First-principles data

Cd$_{3}$Ta$_{2}$O$_{8}$ (C2/c, monoclinic) by r2SCAN -> surface oxygen vacancy formation energy 3.72 eV
NH4AgCl3 (P-4m2) by r2SCAN -> CIELAB lightness L* 52, a* 15, color parameter b* 51, CIE 1976 a,b chroma 53
Ag5I4Cl (R3m) by r2SCAN+rVV10 -> theoretical E$_{g}$^dir 1.42 eV, theoretical band gap with SOC 1.20 eV
Mg2Si2AsP3 (C2), O on As's site by r2SCAN with HSE06 band edges -> zero-phonon energy for hole capture at a centre of charge 0 0.98 eV, Franck–Condon shift for hole capture at charge 0 0.44 eV, average vibrational quantum for hole capture by a center of charge 0 35 meV, classical nonradiative hole-trapping barrier (defect charge 0 before capture) 0.17 eV, luminescence peak if a centre of charge 0 captures a hole radiatively 0.54 eV, emission bandwidth at room temperature for hole capture by a center of charge 0 0.38 eV
TlCuSc$_{2}$S$_{4}$ (Cmcm, orthorhombic) by r2SCAN -> average electron effective mass 0.82 m_e
BaGeOF$_{4}$ (Pbcm, orthorhombic), n-type carriers by HSE06 + SOC -> largest ratio of power factor to scattering time at room temperature 3.1 ×10¹⁰ W/(m K² s), largest ratio of power factor to scattering time at 600 K 8.6 ×10¹⁰ W/(m K² s), largest ratio of power factor to scattering time at 900 K 15 ×10¹⁰ W/(m K² s)
MoSe$_{3}$ (Imma, orthorhombic) by TPSS -> average volume per atom 23.0 A^3/atom
BaPr2CoS5 (I4/mcm) by r2SCAN -> mean on-site interatomic force constant (IFC) for Ba 45 N/m, mean on-site interatomic force constant (IFC) for Pr 117 N/m, mean on-site interatomic force constant (IFC) for Co 151 N/m, mean on-site interatomic force constant (IFC) for S 101 N/m
CuS3SnY (No. 63) by HSE06 -> theoretical E$_{gap}$ 2.04 eV
Cu$_{3}$SeCl$_{2}$ (Cc, monoclinic) by r2SCAN -> Cu-3d N(E$_{F}$) per eV per Cu atom 0.64, Se-4p N(E$_{F}$) per eV per Se atom 1.16, Cl-3p N(E$_{F}$) per eV per Cl atom 0.21
CrB-type YGe (Cmcm) by AM05 -> theoretical E$_{gap}$ 0.00 eV; vs experiment: band gap 0 eV (metallic, no gap)
BaAl$_{2}$O(BO$_{3}$)$_{2}$ (R32, rhombohedral), Be$_{B}$ by r2SCAN with HSE06 band edges (remark: further charges may be stable) -> zero-phonon energy for electron capture at a centre of charge 0 4.19 eV, relaxation energy E$_{rel}$ (electron capture, initial charge 0) 1.49 eV, mean phonon energy ħω for electron capture at q = 0 74 meV, classical barrier for nonradiative electron capture in the 0 charge state 1.23 eV, peak photon energy emitted if electron capture by the 0 charge state is radiative 2.71 eV, 300 K emission peak width (FWHM) for capture of a CBM electron by the 0 charge state 0.83 eV
Ti$_{6}$Pd$_{5}$Cu (Immm, orthorhombic) by r2SCAN -> nearest-neighbour Ti–Pd distance 2.72 Å, nearest-neighbour Ti–Cu distance 2.75 Å
MgCu2GeTeSe3 (Cm) by PBEsol0 -> theoretical E$_{gap}$ 1.62 eV
V$_{2}$WCr (P4/mmm, tetragonal) by r2SCAN -> V-3d N(E$_{F}$) per eV per V atom 0.90, W-5d N(E$_{F}$) per eV per W atom 0.60, Cr-3d N(E$_{F}$) per eV per Cr atom 0.66
Ba2CuTeO6 (C2/m) by LDA -> NAC-corrected ω$_{max}$ at Γ 681 cm^-1
P6$_{3}$/mmc La(0001)/P2$_{1}$/c HfO$_{2}$(10$\bar{1}$) Schottky contact by r2SCAN+rVV10 with HSE06 band edges (remark: this method failed a lab check: a barrier's change between two metals on one substrate) -> Schottky barrier Φ$_{n}$ 1.08 eV, Schottky barrier Φ$_{p}$ 4.58 eV
KIrS$_{2}$ (R3m, rhombohedral), ε_[0001] = +1.5%, uniaxial by LDA (remark: without LO-TO splitting) -> highest phonon wavenumber at q = 0 (without LO–TO splitting) 361 cm^-1
Ge$_{8}$S$_{3}$SeTe$_{4}$ (P1, triclinic), B$_{Ge}$ (site 2 of 8), 1/16 substitution by PBEsol -> a 3.956 Å, b 8.995 Å, unit-cell parameter c 11.04 Å, average bond length at the dopant site (6 nearest neighbors) 2.898 Å, relative change in mean atomic volume -1.254 %
Mn$_{2}$Rh$_{3}$Sb (P$\bar{3}$m1, trigonal), (10$\bar{1}$0) surface plane, film thickness 7.5 Å by HSE06 -> theoretical E$_{gap}$ 0.00 eV
BaCuIn$_{3}$ (Pm$\bar{3}$m, cubic) by SevenNet-0 (machine-learned potential) -> E$_{f}$ -0.21 eV/atom
Cs$_{3}$NpO$_{4}$(OH)$_{2}$·3H$_{2}$O (C2/c, monoclinic) by r2SCAN -> E$_{f}$ -1.67 eV/atom
bixbyite In$_{2}$O$_{3}$, biaxially strained by +3% in the (111) plane by r2SCAN -> a 10.27 Å, mass density 6.826 g cm⁻³, nearest-neighbor distance averaged over all atoms 2.150 Å, shortest O–X distance (X in the first shell) 2.112 Å, maximum first-shell bond length around oxygen 2.274 Å, lattice strain Δd/d$_{0}$ of the (111) planes -2.812 %; vs experiment: unstrained In2O3 (bcc cubic, Ia-3): a = 10.118 Å; unstrained In2O3 (cubic, Ia-3): density 7.18 g/cm³ (298 K)
AuSn$_{3}$As$_{2}$ (Immm, orthorhombic) by r2SCAN -> elastic stiffness constant C$_{11}$ 104 GPa, elastic stiffness constant C$_{12}$ 30.5 GPa, elastic stiffness constant C$_{13}$ 68.3 GPa, elastic stiffness constant C$_{22}$ 150 GPa, elastic stiffness constant C$_{23}$ 36.8 GPa, elastic stiffness constant C$_{33}$ 117 GPa